Computed values

At the r2SCAN meta-GGA level, Dy1 Os2 Si2 (I4/mmm, #139) shows a unit cell volume of 166.0 Å³, a number of formula units Z of 2 and a volume per atom of 16.60 Å³.
According to revPBE+D3, As1 C1 V2 (P63/mmc, #194) has a volume of the unit cell (8 atoms) of 90.08 Å³.
At the DFT (PBEsol) level, Ge6 Pb2 Si3 Sn1 (P31m, #157) shows a unit cell volume of 306.9 Å³ and a number of formula units Z of 1.
At the DFT (PBEsol) level, Au1 Ge1 Y1 (Cmc21, #36) shows a cell volume (12 atoms) of 243.4 Å³ and a volume per atom of 20.29 Å³.